Computed values

crystal; space group; theory; result
Sn₄Sr₃BaO₁₂; Pm; r²SCAN; "number of electrons in occupied 2p states per O atom 5.2; occupied O 2p band center relative to the valence band maximum -1.68 eV"
MnCsP; P4/nmm; r2SCAN+rVV10; "number of electrons in occupied 5p states per Cs atom 5.9; occupied Cs 5p band center relative to the valence band maximum -10.13 eV; number of electrons in occupied 3d states per Mn atom 5.5; occupied Mn 3d band center relative to the valence band maximum -2.84 eV; number of electrons in occupied 3p states per P atom 4.6; occupied P 3p band center relative to the valence band maximum -2.45 eV"
CrMnLaCaO₆; Pc; r2SCAN+U; "number of electrons in occupied 5d states per La atom 1.2; occupied La 5d band center relative to the valence band maximum -3.65 eV; number of electrons in occupied 4f states per La atom 0.2; occupied La 4f band center relative to the valence band maximum -2.57 eV; number of electrons in occupied 3d states per Mn atom 4.8; occupied Mn 3d band center relative to the valence band maximum -4.72 eV"
Sn₂PdMg₂; C2/m; r²SCAN; "number of electrons in occupied 4d states per Pd atom 9.5; occupied Pd 4d band centre relative to EF -3.58 eV; number of electrons in occupied 5s states per Sn atom 1.6; occupied Sn 5s band centre relative to EF -7.47 eV; number of electrons in occupied 5p states per Sn atom 3.3; occupied Sn 5p band centre relative to EF -2.85 eV"
Ga₈Co₄Ca; I4/mmm; r²SCAN; "number of electrons in occupied 3d states per Co atom 7.9; occupied Co 3d band centre relative to EF -1.96 eV; number of electrons in occupied 4s states per Ga atom 1.1; occupied Ga 4s band centre relative to EF -6.95 eV; number of electrons in occupied 4p states per Ga atom 2.3; occupied Ga 4p band centre relative to EF -4.14 eV"
Sn₄AuSb₂; C2/m; r2SCAN+rVV10; "number of electrons in occupied 5d states per Au atom 9.6; occupied Au 5d band centre relative to EF -5.19 eV; number of electrons in occupied 5s states per Sn atom 1.6; occupied Sn 5s band centre relative to EF -7.04 eV; number of electrons in occupied 5p states per Sn atom 2.4; occupied Sn 5p band centre relative to EF -3.25 eV"
Ni(CH3O2N2)2·2H2O; C2/c; r2SCAN+U+rVV10; "number of electrons in occupied 3d states per Ni atom 8.2; occupied Ni 3d band center relative to the valence band maximum -2.23 eV; number of electrons in occupied 2p states per C atom 1.5; occupied C 2p band center relative to the valence band maximum -6.10 eV; number of electrons in occupied 2p states per O atom 4.9; occupied O 2p band center relative to the valence band maximum -3.78 eV"
C9H11N3O3S2; P-1; r2SCAN+rVV10; "number of electrons in occupied 2p states per C atom 2.8; occupied C 2p band center relative to the valence band maximum -4.97 eV; number of electrons in occupied 1s states per H atom 0.6; occupied H 1s band center relative to the valence band maximum -5.85 eV; number of electrons in occupied 2p states per O atom 4.8; occupied O 2p band center relative to the valence band maximum -3.46 eV"
HfGeTe; P4/nmm; r2SCAN+rVV10; "number of electrons in occupied 5d states per Hf atom 3.1; number of electrons in occupied 4s states per Ge atom 1.3; occupied Ge 4s band centre relative to EF -8.91 eV; number of electrons in occupied 4p states per Ge atom 2.8; number of electrons in occupied 5s states per Te atom 1.7; occupied Te 5s band centre relative to EF -11.71 eV"
CuNi₂La₅; I4/mcm; r²SCAN; "number of electrons in occupied 3d states per Cu atom 9.7; occupied Cu 3d band centre relative to EF -2.85 eV"
Ga₇AgLa₂; P4mm; r²SCAN; "number of electrons in occupied 4s states per Ga atom 1.1; occupied Ga 4s band centre relative to EF -6.75 eV; number of electrons in occupied 4p states per Ga atom 2.1; occupied Ga 4p band centre relative to EF -3.55 eV"
C₁₄H₁₂BBrF₄O₂; P1̄; r2SCAN+rVV10; "number of electrons in occupied 2p states per O atom 4.3; occupied O 2p band center relative to the valence band maximum -3.25 eV; number of electrons in occupied 4p states per Br atom 4.3; occupied Br 4p band center relative to the valence band maximum -3.80 eV; number of electrons in occupied 2p states per F atom 5.6; occupied F 2p band center relative to the valence band maximum -3.27 eV"
PdLiH; P4/mmm; r²SCAN; "number of electrons in occupied 4d states per Pd atom 9.5; occupied Pd 4d band centre relative to EF -3.41 eV; number of electrons in occupied 1s states per H atom 1.2; occupied H 1s band centre relative to EF -7.17 eV"
VMo3Ga2C2; P3m1; r²SCAN; "number of electrons in occupied 3d states per V atom 3.9; occupied V 3d band centre relative to EF -2.71 eV; number of electrons in occupied 4d states per Mo atom 5.2; occupied Mo 4d band centre relative to EF -3.56 eV; number of electrons in occupied 4s states per Ga atom 1.1; occupied Ga 4s band centre relative to EF -6.89 eV"
Hf₅Si₃N; P6₃/mcm; r²SCAN; "number of electrons in occupied 5d states per Hf atom 3.0; occupied Hf 5d band centre relative to EF -2.71 eV; number of electrons in occupied 3p states per Si atom 3.0; occupied Si 3p band centre relative to EF -3.16 eV; number of electrons in occupied 2p states per N atom 4.1; occupied N 2p band centre relative to EF -4.79 eV"
PuUY₂O₈; Pmmm; r2SCAN+U; "number of electrons in occupied 6d states per Pu atom 1.3; occupied Pu 6d band center relative to the valence band maximum -3.56 eV; number of electrons in occupied 5f states per Pu atom 4.7; occupied Pu 5f band center relative to the valence band maximum -1.25 eV; number of electrons in occupied 2p states per O atom 4.7; occupied O 2p band center relative to the valence band maximum -2.72 eV"
Zr₆CoN₄; Cmcm; r²SCAN; "number of electrons in occupied 3d states per Co atom 7.8; occupied Co 3d band centre relative to EF -2.12 eV; number of electrons in occupied 4d states per Zr atom 2.7; occupied Zr 4d band centre relative to EF -3.09 eV; number of electrons in occupied 2p states per N atom 4.1; occupied N 2p band centre relative to EF -5.12 eV"
TcAgCsCl₆; P3̄1c; r2SCAN+rVV10; "number of electrons in occupied 5p states per Cs atom 6.0; occupied Cs 5p band center relative to the valence band maximum -7.17 eV; number of electrons in occupied 4d states per Ag atom 9.9; occupied Ag 4d band center relative to the valence band maximum -1.45 eV; number of electrons in occupied 4d states per Tc atom 5.1; occupied Tc 4d band center relative to the valence band maximum -3.31 eV"
Zn₂CaSi₂; I4/mmm; r²SCAN; "number of electrons in occupied 3d states per Zn atom 10; occupied Zn 3d band centre relative to EF -8.28 eV; number of electrons in occupied 3p states per Si atom 3.9; occupied Si 3p band centre relative to EF -3.83 eV"
TaTi₂Te₆; C2/m; r2SCAN+rVV10; "number of electrons in occupied 3d states per Ti atom 2.8; occupied Ti 3d band centre relative to EF -2.36 eV; number of electrons in occupied 5d states per Ta atom 4.0; occupied Ta 5d band centre relative to EF -3.00 eV; number of electrons in occupied 5s states per Te atom 1.8; occupied Te 5s band centre relative to EF -11.44 eV"
PdRh; P3m1; r²SCAN; "number of electrons in occupied 4d states per Rh atom 8.1; occupied Rh 4d band centre relative to EF -3.01 eV; number of electrons in occupied 4d states per Pd atom 9.2; occupied Pd 4d band centre relative to EF -2.79 eV"
Nb₂Ti₃Ge₃; P6₃/mcm; r²SCAN; "number of electrons in occupied 3d states per Ti atom 2.9; occupied Ti 3d band centre relative to EF -1.72 eV; number of electrons in occupied 4d states per Nb atom 4.4; occupied Nb 4d band centre relative to EF -2.57 eV; number of electrons in occupied 4s states per Ge atom 1.3; occupied Ge 4s band centre relative to EF -9.44 eV"
InPt₅Sb; P4/mmm; r²SCAN; "number of electrons in occupied 5s states per Sb atom 1.5; occupied Sb 5s band centre relative to EF -10.86 eV; number of electrons in occupied 5p states per Sb atom 3.3; occupied Sb 5p band centre relative to EF -4.86 eV"
Al₆Zn₂Pt; Immm; r²SCAN; "number of electrons in occupied 5d states per Pt atom 9.0; occupied Pt 5d band centre relative to EF -4.75 eV; number of electrons in occupied 3d states per Zn atom 9.9; occupied Zn 3d band centre relative to EF -8.16 eV; number of electrons in occupied 3p states per Al atom 2.3; occupied Al 3p band centre relative to EF -3.75 eV"